First-principles data

formula; space group; system; theory; remark; result
LiCu6Al6; Immm, orthorhombic; -; r²SCAN; -; "energy above hull 0.0 meV/atom; cohesive energy 3.82 eV/atom; states at Fermi level 0.33 per eV per atom; unenhanced Sommerfeld coefficient 10.0 mJ/(mol K²); density 5.11 g/cm³"
Ag5OF4; I4/m, tetragonal; -; r²SCAN; -; "energy above hull 41 meV/atom; cohesive energy 2.99 eV/atom; states at Fermi level 0.45 per eV per atom; unenhanced Sommerfeld coefficient 10.6 mJ/(mol K²); density 7.41 g/cm³"
GdNiO2; P4/mmm; at 8 GPa; PBEsol+DMFT; -; electronic heat capacity coefficient γ 19.080 mJ/(mol K²)
Mn3In2F8; C2/m, monoclinic; -; r2SCAN+U+rVV10; -; "isochoric heat capacity (50 K) 88 J/(mol K); isochoric heat capacity (100 K) 173 J/(mol K); isochoric heat capacity (200 K) 263 J/(mol K); isochoric heat capacity (298 K) 292 J/(mol K); isochoric heat capacity (600 K) 316 J/(mol K); isochoric heat capacity (1000 K) 321 J/(mol K)"
Bi2Cu2ScO4Se2; I4/mmm, tetragonal; -; r2SCAN+rVV10; -; "energy above hull 8 meV/atom; cohesive energy 4.63 eV/atom; states at Fermi level 0.19 per eV per atom; unenhanced Sommerfeld coefficient 4.8 mJ/(mol K²); density 7.75 g/cm³; formation energy with spin-orbit coupling -1.431 eV/atom"
amorphous As5Te4Se; -; -; r2SCAN+rVV10; a learned potential made the glass; "vibrational entropy at 300 K 5.36 k_B per atom; zero-point energy 22.7 meV/atom"
ordered Hf0.75Zr0.25Al2; R3m, rhombohedral; -; r²SCAN; -; "energy above hull 5 meV/atom; cohesive energy 4.99 eV/atom; states at Fermi level 0.22 per eV per atom; unenhanced Sommerfeld coefficient 1.56 mJ/(mol K²); density 6.77 g/cm³; formation energy with spin-orbit coupling -0.531 eV/atom"
RbSm2CuS4; Cmcm, orthorhombic; -; r²SCAN; -; "vibrational entropy (50 K) 34.4 J/(mol K); vibrational entropy (100 K) 100.8 J/(mol K); vibrational entropy (200 K) 207.2 J/(mol K); vibrational entropy (298 K) 279.2 J/(mol K); vibrational entropy (600 K) 414.4 J/(mol K); vibrational entropy (1000 K) 515.2 J/(mol K)"
La3RuGa2; Pnma; -; r²SCAN; -; "energy above hull 56 meV/atom; cohesive energy 4.50 eV/atom; states at Fermi level 0.99 per eV per atom; unenhanced Sommerfeld coefficient 14.04 mJ/(mol K²); density 6.76 g/cm³"
Cu2GaTe2S; Cc; -; r²SCAN; -; "energy above hull 33 meV/atom; cohesive energy 3.37 eV/atom; states at Fermi level 0.43 per eV per atom; unenhanced Sommerfeld coefficient 6.12 mJ/(mol K²); density 5.73 g/cm³; formation energy with spin-orbit coupling -0.348 eV/atom"
Sc3NiC4; Immm, orthorhombic; -; r2SCAN, harmonic, at constant volume; -; harmonic heat capacity at 298 K by r2SCAN 144.8 J/(mol K)
NaSc4F12; I4/mmm, tetragonal; -; r²SCAN; -; "energy above hull 39 meV/atom; cohesive energy 5.63 eV/atom; states at Fermi level 0.28 per eV per atom; unenhanced Sommerfeld coefficient 11.2 mJ/(mol K²); density 2.81 g/cm³"
Cr3MnPt12; P4/mmm, tetragonal; -; r²SCAN; -; "energy above hull 0.0 meV/atom; cohesive energy 5.50 eV/atom; states at Fermi level 1.06 per eV per atom; unenhanced Sommerfeld coefficient 40.2 mJ/(mol K²); density 17.82 g/cm³; formation energy with spin-orbit coupling -0.364 eV/atom"
YCoMnO5; C2/c, monoclinic; -; PET-OMat, harmonic, at constant volume, on a structure that the potential relaxed and DFT didn't; -; harmonic heat capacity at 298 K by a learned potential 146.4 J/(mol K)
Nb4NiB; P4/mcc, tetragonal; -; r²SCAN; -; "energy above hull 55 meV/atom; cohesive energy 6.42 eV/atom; states at Fermi level 0.54 per eV per atom; unenhanced Sommerfeld coefficient 7.56 mJ/(mol K²); density 8.35 g/cm³"
PuSbOS2; P2_1/m, monoclinic; -; r2SCAN+rVV10; -; "energy above hull 21 meV/atom; cohesive energy 4.86 eV/atom; states at Fermi level 0.48 per eV per atom; unenhanced Sommerfeld coefficient 5.70 mJ/(mol K²); density 7.53 g/cm³; formation energy with spin-orbit coupling -1.755 eV/atom"
LaPt; Cmcm; -; r²SCAN; -; "vibrational entropy (50 K) 20.4 J/(mol K); vibrational entropy (100 K) 47.2 J/(mol K); vibrational entropy (200 K) 79.4 J/(mol K); vibrational entropy (298 K) 99.0 J/(mol K); vibrational entropy (600 K) 133.6 J/(mol K); vibrational entropy (1000 K) 159.0 J/(mol K)"
YMn3Al9; C2/m; -; PBEsol+DMFT; -; electronic heat capacity coefficient γ 35.69 mJ/(mol K²)
AgIn3As2S2; P-4m2, tetragonal; -; r2SCAN+rVV10; -; "isochoric heat capacity (50 K) 74.4 J/(mol K); isochoric heat capacity (100 K) 129.6 J/(mol K); isochoric heat capacity (200 K) 175.2 J/(mol K); isochoric heat capacity (298 K) 187.2 J/(mol K); isochoric heat capacity (600 K) 196.8 J/(mol K); isochoric heat capacity (1000 K) 198.4 J/(mol K)"
Ti5In4; -; (110)-oriented film, about 7 Å thick, with Pb for the outermost In; PBEsol+DMFT; -; electronic heat capacity coefficient γ 31.671 mJ/(mol K²)
Sr2Mg5In5; Pmmm, orthorhombic; -; r²SCAN; -; "energy above hull 86 meV/atom; cohesive energy 2.28 eV/atom; states at Fermi level 0.38 per eV per atom; unenhanced Sommerfeld coefficient 10.7 mJ/(mol K²); density 4.41 g/cm³"
FeRh2Al3; P4/mmm, tetragonal; (110) face, 8.3 Å film; PBEsol+DMFT; -; electronic heat capacity coefficient γ 30.858 mJ/(mol K²)
BaZn2O3; Immm, orthorhombic; -; r²SCAN; -; "isochoric heat capacity (50 K) 28.8 J/(mol K); isochoric heat capacity (100 K) 69.0 J/(mol K); isochoric heat capacity (200 K) 111.6 J/(mol K); isochoric heat capacity (298 K) 129.0 J/(mol K); isochoric heat capacity (600 K) 144.0 J/(mol K); isochoric heat capacity (1000 K) 147.6 J/(mol K)"
ScB2C2; Pbam, orthorhombic; -; r²SCAN; -; "bulk modulus at 300 K 168 GPa; heat capacity at constant pressure at 300 K 67.5 J/(mol K); specific heat at 300 K 0.744 J/(g K); electrons part of heat capacity 0.5 J/(mol K)"